Compound & Symmetry & Functional & Result \\
\hline
La4Ag2N & P21/m & r²SCAN & resistivity times mean free path along worst axis 63.4 ×10⁻¹⁶ Ω m²; spin polarisation of current -21 % \\
La$_6$Sb$_2$As$_3$Se & C2/m, monoclinic & r2SCAN+rVV10 & resistivity times mean free path along worst axis 50.6 ×10⁻¹⁶ Ω m² \\
Zr2RuB6 & Pbam & r²SCAN & resistivity times mean free path along worst axis 23.0 ×10⁻¹⁶ Ω m² \\
Pd$_2$Y$_2$Ge$_3$ & Cmcm, orthorhombic & r²SCAN & resistivity times mean free path along worst axis 39.8 ×10⁻¹⁶ Ω m² \\
Ti6FeIn2 & Amm2 & r²SCAN & resistivity times mean free path along worst axis 65.9 ×10⁻¹⁶ Ω m² \\
Sc4Rh2PtGa & R-3m & r²SCAN & resistivity times mean free path along worst axis 12.9 ×10⁻¹⁶ Ω m² \\
LaCaS$_2$ & P4/mmm, tetragonal & r²SCAN & resistivity times mean free path along worst axis 21.6 ×10⁻¹⁶ Ω m² \\
Sc$_6$As$_2$Te$_3$Se & C2/m, monoclinic & r²SCAN & resistivity times mean free path along worst axis 42.6 ×10⁻¹⁶ Ω m² \\